When Cs$_2$In$_2$Br$_5$ [Ima2] is calculated with r2SCAN+rVV10, the volume is 41 Å³ per atom. We ran DFT-PBEsol on Cs2NaLi3F6 [C2] (remark: doubtful: the cell and its end members may not have kept one structure) and found that its mixing energy relative to CsNa$_2$F$_3$ and CsLi$_2$F$_3$ in the Immm structure is 6.745 meV atom⁻¹. We ran DFT-r2SCAN on La$_3$Ga$_4$Ge$_4$ [P2/m] and found that its average interband ε₂ between 800 and 2500 nm is 24. When Y4NiTe2Se [P2/m] is calculated with r2SCAN+rVV10, the interband contribution to ε$_2$ at 0.5 eV is 40, the interband contribution to ε$_2$ at 0.75 eV is 25, the interband contribution to ε$_2$ at 1 eV is 13, the interband contribution to ε$_2$ at 1.25 eV is 8.1, the interband contribution to ε$_2$ at 1.5 eV is 6.0 and the interband contribution to ε$_2$ at 2 eV is 7.1.